According to r2SCAN+rVV10, triclinic C14H14ClNO2S (P-1) has an energy above the hull (EAH) of 224 meV/atom, an energy of cohesion of 4.87 eV/atom and a ρ_calc of 1.53 g cm⁻³.
According to r2SCAN+U, Zn5MnO4(BO3)2 (Pmc21) has a ΔHf of -1.96 eV/atom.
According to r²SCAN, tetragonal Fe2RbAs2 (I4/mmm) has a density of states N(E) averaged over approximately EF ± 0.4 eV of 0.556 states/eV per atom, a spin polarization ratio near the Fermi energy of 24.50 %, a max. Γ phonon freq. (computed cell) of 323.6 cm⁻¹ and a maximum local spin moment of 1.828 Bohr magnetons.
At the PBEsol level, ilmenite SnCdO3 (+1.5% uniaxial strain along [11-20]) shows a strain energy Es of 1.521 meV/atom and a σ (uniaxial, tension positive) of 2.536 GPa.
At the r²SCAN level, Ca2MgPt2In3 (Cm) shows a mean net atomic charge of Ca from Bader analysis of 1.39 e, a mean net atomic charge of Mg from Bader analysis of 1.45 e, a mean net atomic charge of Pt from Bader analysis of -1.95 e and a mean net atomic charge of In from Bader analysis of -0.11 e.
At the r2SCAN+rVV10 level, monoclinic C10H14CuIS2 (C2/m) shows a modulus of the sulfur nuclear quadrupole coupling e²Qq/h of 38.5 MHz, a maximum sulfur nuclear quadrupole resonance (NQR) frequency of 20.5 MHz, a main component Vzz of the EFG tensor at I of 32.0 ×10²¹ V/m², a quadrupole asymmetry parameter for iodine of 0.40, a modulus of the iodine nuclear quadrupole coupling e²Qq/h of 532 MHz and a maximum iodine nuclear quadrupole resonance (NQR) frequency of 155 MHz.
According to r2SCAN+rVV10, As18Ge27Te55 glass (remark: a learned potential made the glass) has a volumetric mass density of 5.289 g cm⁻³, a Young's modulus E of 21.527 GPa, a mean coordination number of 2.753, a mean nearest-neighbour bond distance of 2.633 Å and a ΔEf of 0.072 eV/atom.
According to HSE06+D3(BJ), Sb on the Se site in triclinic BSeS (P-1) (1 in 12) has a calculated widest DOS gap near the Fermi level EF of 1.081 eV, a calculated HOMO-LUMO energy gap ΔEHL of 1.081 eV, a total spin magnetic moment of the cell of 1 Bohr magnetons and a maximum local spin moment of 0.179 Bohr magnetons.
At the r²SCAN level, Sr on the Zr site adjacent to an O vacancy in monoclinic ZrO2 (P2_1/c) shows an E_bind for Sr_Zr′′ + V_O•• ⇌ (Sr_Zr–V_O)× (energy cost of separating the pair) of 1.75 eV, an E_bind for Sr_Zr′′ + V_O• ⇌ (Sr_Zr–V_O)′ (energy cost of separating the pair) of 1.11 eV and an E_bind for Sr_Zr′′ + V_O× ⇌ (Sr_Zr–V_O)′′ (energy cost of separating the pair) of 0.35 eV.
At the r2SCAN+rVV10 shifted to the HSE06 gap level, tetragonal YbSrI2F2 (P4mm) shows an index of refraction at 589 nm for light polarized perpendicular to the c-axis of 1.92 and an index of refraction along c at a wavelength of 589 nm of 1.85.
At the r²SCAN level, orthorhombic MnMoB3 (Cmcm) shows an intraband plasma frequency of 4.85 eV, an RMS Fermi velocity of 4.96 ×10⁵ m/s, a resistivity–mean free path product (ρλ) of 10.9 ×10⁻¹⁶ Ω m², a minimum plasma energy ħω_p of 3.55 eV, a largest principal plasma frequency of 5.56 eV and a ρλ along the most favorable axis of 8.48 ×10⁻¹⁶ Ω m².
At the r2SCAN+rVV10 level, Ti0.45Hf0.31W0.15Ta0.09O2.195 glass (remark: a learned potential made the glass; this method failed its lab check; its conductivities tend to be low) shows an AF thermal conductivity at 600 K of 0.959 W m⁻¹ K⁻¹.